Simulation summary

Compound & Symmetry & System & Method & Remark & Result \\
\hline
ScSe in contact with Ga₂AsSb(001) & - & - & r2SCAN with HSE06 band edges & this method failed its lab check & electron barrier height 0.11 eV; hole barrier height 0.30 eV \\
Pt₂GeO₆ & C2/m, no. 12 & electrons & r2SCAN with spin–orbit coupling & - & maximum PF/τ at 300 K 6.9 ×10¹⁰ W/(m K² s); maximum PF/τ at 600 K 23 ×10¹⁰ W/(m K² s); maximum PF/τ at 900 K 41 ×10¹⁰ W/(m K² s) \\
Rb₃SnSb₃ & Cm, no. 8 & 121Sb Mössbauer spectrum & r2SCAN+rVV10 & - & site-averaged isomer shift δIS (rel. to InSb) -0.45 mm/s \\
CaAgSi₃ & I4mm, no. 107 & - & PET-MAD-S 1.6 (machine-learned potential) & without LO-TO splitting & highest phonon wavenumber at q = 0 (without LO–TO splitting) 381 cm-1 \\
C₂₀H₂₀CoN₂O₈ & P-1, no. 2 & - & r2SCAN+rVV10 & - & energy above the ground-state hull 193 meV atom⁻¹; cohesive energy per atom 5.03 eV atom⁻¹; ρ 1.78 g/cm3 \\
Rb₂Au(HF₂)F₄ & I4/mmm, no. 139 & - & r2SCAN shifted to the HSE06 gap & - & zero-frequency electronic refractive index 1.56; ion-clamped dielectric constant 2.42; n(589 nm) 1.58; long-wavelength birefringence 0.114; optical birefringence at 589 nm 0.128; Abbe value 42 \\
Hf4GaAlN2 & P-6m2 & - & PET-MAD-S 1.6 (machine-learned potential) & - & lowest q = 0 optical phonon frequency ν_opt (minus sign if imaginary) 58.90 cm-1 \\
Ba₃YRhO₆ & R-3c, no. 167 & - & r²SCAN & - & αe 3.97; stabilisation energy of the electron polaron 200 meV; effective longitudinal optical phonon frequency 48 meV \\
GeW₂AsSe₄ & P-6, no. 174 & - & r²SCAN & - & net magnetization 0.00 Bohr magnetons per atom \\
LaNiBN & P4/nmm, no. 129 & (110) surface, top layer half a layer of Ni, then LaBN & r²SCAN & - & specific surface energy 1.17 J m-2 \\
I4₁md NbP(101)/P6₃mc BeO(11-20) contact & - & - & r2SCAN+rVV10 with HSE06 band edges & this method failed a lab check: a barrier's change between two metals on one substrate & electron barrier height 5.04 eV; hole barrier height 4.56 eV \\
F-43m InP(110)/F-43m GaSb(110) & - & - & HSE & - & valence-band offset (InP minus GaSb) -1.08 eV \\